Simulation summary

Within N12-SX, tetragonal Cl5CuFr2 (space group No. 123) (remark: another spin order may be lower) is found to have a total spin moment of 0.8 μB/formula unit.
CSnTi2 MAX phase (space group No. 194) was studied in DFT (r2SCAN), where its net magnetic moment equals 0.00 μB per formula unit.
orthorhombic Au5Fe3 (space group No. 65) was studied in DFT (r2SCAN) (remark: another spin order may be lower), where its net magnetic moment equals 9.50 μB per formula unit.
Within RPBE, lithiophilite (LiMnO4P) (remark: in its own antiferromagnetic order) is found to have a magnetic moment of 0.00 μB per formula unit.
trigonal Ga2NiTe4 (space group No. 164) was studied in r2SCAN+rVV10, where its total magnetic moment equals 0.00 μB per formula unit.
Within r2SCAN+rVV10, orthorhombic Ca2HgN (space group No. 63) is found to have a magnetic moment per formula unit of 0.00 μB.
trigonal AgO6SbTe (space group No. 149) was studied in DFT (r2SCAN), where its total magnetic moment per formula unit equals 0.00 μB.
monoclinic BiRb2Te4U (space group No. 10) was studied in r2SCAN+rVV10, where its net magnetic moment equals 0.00 μB/formula unit.
Within DFT (r2SCAN), hexagonal C2GaMn4P (space group No. 187) is found to have a total spin moment of 0.00 μB/formula unit.
CoRuZnGa (space group I-4m2) was studied in DFT (r2SCAN), where its magnetic moment per formula unit equals 0.00 μB.
Within hybrid DFT (HSE06), zinc-blende CdTe (space group F-43m) is found to have a net magnetic moment of 0.00 μB per formula unit.
Within BEEF-vdW, NiAlO4 (space group Pmmm) (remark: another spin order may be lower) is found to have a total spin moment of 1.35 μB/formula unit.